Crystal & Space group & Method & Lattice thermal conductivity anisotropy ratio κ_max/κ_min at 300 K (BTE, r2SCAN) & Lowest directional κ_L at 300 K (r2SCAN, phonon BTE) [W/m·K] & Mode-averaged phonon linewidth normalized by frequency at 300 K in r2SCAN with van der Waals corrections [%] & Direction-averaged lattice contribution to the thermal conductivity at 300 K from Boltzmann transport theory at the r2SCAN level [W/m·K] \\
\hline
AgGa2AsSe2 & I-4m2 & Boltzmann equation in r2SCAN+rVV10 & 3.07 & 0.71 & 3.9 & 1.70 \\